HfZr2Ti2N5 (I4/mmm, No. 139) was studied in PBE, where its cell volume equals 223.4 Å³, its number of formula units Z equals 2 and its volume per atom equals 11.17 Å³.

Within r²SCAN+rVV10, InSn2Te2Br (Cmcm, No. 63) is found to have a volume of the unit cell (Z = 4) of 752.4 Å³.

Ba4Bi2I (I-42d, No. 122) was studied in r2SCAN, where its cell volume V (28 atoms) equals 1218 Å³.

Within PBEsol, Zr7NiSi8 (Pm, No. 6) is found to have a conventional cell volume of 270.3 Å³, a number of formula units Z of 1 and a volume per atom of 16.89 Å³.

Within PBE+U, Ba2CuFe2O5 (Immm) is found to have a unit cell volume of 293.0 Å³ and a number of formula units Z of 2.

Within LDA, Bi-I is found to have a unit cell volume (hexagonal axes, 6 atoms) of 204.1 Å³.

Within r2SCAN, Fe2Se3S (P21, No. 4) is found to have a unit-cell volume of 183.6 Å³, a number of formula units Z of 2 and a volume per atom of 15.30 Å³.

Within PBE, K2PdAs2 (Cmcm, No. 63) is found to have a volume of the conventional unit cell of 583.8 Å³ and a number of atoms in the cell of 20.

Within r2SCAN, SrAg3In4 (P4/mmm, No. 123) is found to have a unit-cell volume of 198.9 Å³, a number of formula units Z of 1 and a volume per atom of 24.86 Å³.

Within GFN1-xTB (tight binding), WMoS4 (R3m, No. 160) (remark: doubtful: it relaxed to a cell whose proportions differ from the given one's by over 8%) is found to have a unit cell volume (hexagonal axes) of 308.7 Å³ and a number of atoms in the cell of 18.

Within HSE06, CuAlSiSe4 (I-4, No. 82) is found to have a unit-cell volume (14 atoms) of 321.3 Å³.

Within r²SCAN+rVV10, Ba7Hf4O13(O2)2 (P21/c, No. 14) is found to have a unit cell volume (56 atoms) of 884.2 Å³ and a volume per atom of 15.79 Å³.

Within mBEEF, Sc6Sn2O (Fm-3m, No. 225) is found to have a unit cell volume of 720.0 Å³ and a number of atoms in the cell of 36.

Within PET-OMat-S (machine-learned potential), Cd4HgTe5 (Cm, No. 8) is found to have a cell volume of 729.7 Å³ and a number of formula units Z of 2.

rock salt SrSe was studied in LDA, where its unit-cell volume (8 atoms) equals 230.5 Å³ and its volume per atom equals 28.81 Å³.

Within PBEsol, Sr2NiTeO6 (I4/m, No. 87) is found to have a unit cell volume (Z = 2) of 245.4 Å³.

FrAu3S2 (P-3m1, No. 164) was studied in TM, where its cell volume V equals 165.3 Å³ and its number of atoms in the cell equals 6.

Within PBEsol, RbNbS3 (Cmc21, No. 36) is found to have a cell volume (20 atoms) of 501.5 Å³ and a volume per atom of 25.07 Å³.

Within PBEsol, 3R-AgAlO2 is found to have a volume of the conventional unit cell (hexagonal axes) of 131.4 Å³ and a number of formula units Z of 3.

Zn3HgV4O14 (C2, No. 5) was studied in r2SCAN, where its unit cell volume equals 563.9 Å³ and its number of formula units Z equals 2.

Sr3GeN2 (P4/mbm) was studied in r2SCAN, where its conventional cell volume (Z = 6) equals 786.6 Å³ and its volume per atom equals 21.85 Å³.

Within r²SCAN+rVV10, Zn(IO3)(OH) (Cc) is found to have a volume of the unit cell of 385.3 Å³ and a number of atoms in the cell of 28.

LaPtP (P-6m2, No. 187) was studied in r2SCAN, where its unit cell volume (Z = 1) equals 63.68 Å³.

BiV3O6 (C2/m, No. 12) was studied in r²SCAN+U+rVV10, where its conventional cell volume (20 atoms) equals 250.8 Å³.